Computed values

When Rb₂MgZn₂Se₄ (C2/m) is calculated with PET-OMat-S (machine-learned potential), the unit cell volume is 494.6 Å³ and the number of atoms in the cell is 18.

We ran optB86b-vdW on PtS₂ (P3̄m1) and found that its unit cell volume is 54.63 Å³, its number of formula units Z is 1 and its volume per atom is 18.21 Å³.

When V₂S₅ (P2₁/m) is calculated with r2SCAN+D3(BJ), the unit cell volume (14 atoms) is 281.4 Å³.

When CuAgIn₂S₂Se₂ (P1) is calculated with GGA-PBEsol, the unit cell volume (Z = 1) is 190.9 Å³.